{"formula": "RhCo3Sc2", "sg": "P6_3/mmc", "xc": "r²SCAN", "formation enthalpy [eV atom⁻¹]": -0.43}
{"formula": "FeSiP3O11", "sg": "R-3c", "xc": "r2SCAN+U", "formation enthalpy [eV atom⁻¹]": -2.47}
{"formula": "Ga3La2Y", "sg": "P4/mmm", "xc": "r²SCAN", "formation enthalpy [eV atom⁻¹]": -0.65}
{"formula": "Cu3RhMn2", "sg": "P4/mmm", "xc": "r²SCAN", "formation enthalpy [eV atom⁻¹]": -0.17}
{"formula": "InCa2Si", "sg": "Amm2", "xc": "r²SCAN", "formation enthalpy [eV atom⁻¹]": -0.56}
{"formula": "kyawthuite (bismuth antimonate)", "xc": "SCAN", "formation enthalpy [eV atom⁻¹]": -1.40}
{"formula": "ZrCdRb2O4", "sg": "I-4", "xc": "optB88-vdW", "formation enthalpy [eV atom⁻¹]": -2.31}
{"formula": "Ga6Ba5", "sg": "Cmmm", "xc": "r²SCAN", "formation enthalpy [eV atom⁻¹]": -0.48}
{"formula": "Sr2CuO2Br", "sg": "R-3m", "xc": "r²SCAN", "formation enthalpy [eV atom⁻¹]": -2.28}
{"formula": "Ga12PdNd2", "sg": "P4/nbm", "xc": "r²SCAN", "formation enthalpy [eV atom⁻¹]": -0.47}
{"formula": "HfBaSe3", "sg": "Cmcm", "xc": "r2SCAN+SOC", "remark": "doubtful: it includes the strain energy of another functional's geometry", "formation enthalpy [eV atom⁻¹]": -1.84}
{"formula": "Co5Fe4", "sg": "I4/mmm", "xc": "GGA-PBEsol", "formation enthalpy [eV atom⁻¹]": 0.01}